Calculated properties

[r2SCAN+U] Sr₃Mn₂FeO₉ (#164), T/K = 600: cubic forces at classical thermal displacements percent of harmonic = 25, four phonon percent of heat carrying phonons scattering = 17, tunnelling percent of conductivity = 26
[r2SCAN] LiSmEu₂O₄ (#62), T/K = 600: cubic forces at classical thermal displacements percent of harmonic = 26, four phonon percent of heat carrying phonons scattering = 13, tunnelling percent of conductivity = 26
[r2SCAN+U] BaMo₂(P₂O₇)₂ (#15), T/K = 300: cubic forces at classical thermal displacements percent of harmonic = 13, four phonon percent of heat carrying phonons scattering = 18, tunnelling percent of conductivity = 30
[r2SCAN+rVV10] SrMg5Sb4 (P-3m1), at 300 K: cubic forces at classical thermal displacements percent of harmonic = 22, four phonon percent of heat carrying phonons scattering = 14, tunnelling percent of conductivity = 12
[r2SCAN] BaCO₃ (#160), T/K = 300: cubic forces at classical thermal displacements percent of harmonic = 12
[r2SCAN] SrCeO₃ (#62), T/K = 300: cubic forces at classical thermal displacements percent of harmonic = 16, four phonon percent of heat carrying phonons scattering = 17, tunnelling percent of conductivity = 21
[r2SCAN] HfOS (#198), T/K = 300: cubic forces at classical thermal displacements percent of harmonic = 13, four phonon percent of heat carrying phonons scattering = 3, tunnelling percent of conductivity = 1
[r2SCAN+rVV10] SrPS₄ (#2), T/K = 300: cubic forces at classical thermal displacements percent of harmonic = 17, four phonon percent of heat carrying phonons scattering = 14, tunnelling percent of conductivity = 18
[r2SCAN] Zn3TeS2 (Cc), at 600 K: cubic forces at classical thermal displacements percent of harmonic = 30, four phonon percent of heat carrying phonons scattering = 28, tunnelling percent of conductivity = 3
[r2SCAN] CuAuF₅ (#2), T/K = 300: cubic forces at classical thermal displacements percent of harmonic = 21, four phonon percent of heat carrying phonons scattering = 17, tunnelling percent of conductivity = 22
[r2SCAN+U] Ca2V3O8 (C2/m), at 300 K: cubic forces at classical thermal displacements percent of harmonic = 15, four phonon percent of heat carrying phonons scattering = 5, tunnelling percent of conductivity = 10
[r2SCAN+U] Mg(VO)₂(PO₄)₂ (#12), T/K = 300: cubic forces at classical thermal displacements percent of harmonic = 13, four phonon percent of heat carrying phonons scattering = 13, tunnelling percent of conductivity = 4
[r2SCAN] Zn₂InCr₃S₈ (#166), T/K = 300: cubic forces at classical thermal displacements percent of harmonic = 17, four phonon percent of heat carrying phonons scattering = 5, tunnelling percent of conductivity = 2
[r2SCAN] rhombohedral BiAlO₃ (#161), T/K = 300: cubic forces at classical thermal displacements percent of harmonic = 13, four phonon percent of heat carrying phonons scattering = 15, tunnelling percent of conductivity = 12
[r2SCAN] Gd3NiAlS7 (P63), at 300 K: cubic forces at classical thermal displacements percent of harmonic = 17, four phonon percent of heat carrying phonons scattering = 5, tunnelling percent of conductivity = 11
[r2SCAN+rVV10] SrCa₅Te₆ (#12), T/K = 600: cubic forces at classical thermal displacements percent of harmonic = 28, four phonon percent of heat carrying phonons scattering = 16
[r2SCAN+U] ZnGaCrO₄ (#74), T/K = 300: cubic forces at classical thermal displacements percent of harmonic = 15, four phonon percent of heat carrying phonons scattering = 3, tunnelling percent of conductivity = 1
[r2SCAN] NaAlO₂ (#92), T/K = 300: cubic forces at classical thermal displacements percent of harmonic = 16, four phonon percent of heat carrying phonons scattering = 13, tunnelling percent of conductivity = 14
[r2SCAN] ilmenite-type LiAsO₃, T/K = 300: cubic forces at classical thermal displacements percent of harmonic = 11, four phonon percent of heat carrying phonons scattering = 6, tunnelling percent of conductivity = 2